Simulation summary

Q: What does DFT-r2SCAN give for tetragonal Pd5AlP(111) (P4/mmm)?
A: The work function is 4.80 eV.

Q: What does r2SCAN+SOC give for Zr3Co2Ru (Cmmm)?
A: The magnetic anisotropy constant is 0.028 MJ/m³, the magnetic anisotropy field is 0.28 T, the magnetic hardness parameter is 0.75, the bound on the energy product is 12 kJ/m³ and the spin magnetisation is 0.25 T.

Task: estimate the DFT-r2SCAN result for orthorhombic K3OsNb2O6(BO3)2 (Amm2).
Answer: shear modulus 60 GPa and Young's modulus 160 GPa

Q: What does r2SCAN+rVV10 give for rhombohedral PtGe2S2(4-3-11) (R-3)?
A: The work function is 4.79 eV.

Q: What does DFT-r2SCAN give for tetragonal Sr2CaMg2 (P4/mbm)?
A: The field gradient Vzz (Sr) is 2.19 ×10²¹ V/m², the field gradient's asymmetry (Sr) is 0.24, the quadrupole coupling size (Sr) is 16.2 MHz, the highest NQR line (Sr) is 2.68 MHz, the field gradient Vzz (Ca) is 1.19 ×10²¹ V/m² and the field gradient's asymmetry (Ca) is 0.00.

Q: What does DFT-PBEsol give for L12 Ni3Fe (Pm-3m) (uniaxial [110] strain of -1%)?
A: The lowest optical phonon at the zone centre (negative if imaginary) is 208.8 cm⁻¹.

Q: What does DFT-r2SCAN give for triclinic Na4MoO2N2 (P-1)?
A: The energy above hull is 0.0 meV/atom, the cohesive energy is 4.05 eV/atom and the density is 3.08 g/cm³.

Q: What does DFT-r2SCAN give for Mg9ZnIn2 (P4/mmm)?
A: The energy of formation is -0.07 eV/atom.